Task: estimate the r²SCAN result for PrZn2P2 [P-3m1, trigonal].
Answer: enthalpy of formation -0.82 eV atom⁻¹

Q: What does GGA-PBEsol give for SrPb2SnTe4 [P2/m, monoclinic]?
A: The lowest zone-center optical phonon frequency (negative if imaginary) is 20.02 cm-1.

Q: What does r²SCAN give for α-Cu2As2O7 (at a temperature of 300 K)?
A: The C_V per unit volume is 2.43 MJ/(m³ K).

Task: estimate the PET-OMat-S (machine-learned potential) result for Ru4CuAl5 [P4/mmm].
Answer: stiffness matrix element C44 104.8 GPa, Poisson's ratio (Hill) 0.272, aggregate compressional wave velocity V_P 6.333 km/s, aggregate shear-wave velocity V_S 3.545 km/s and Debye temperature (elastic) 493.1 K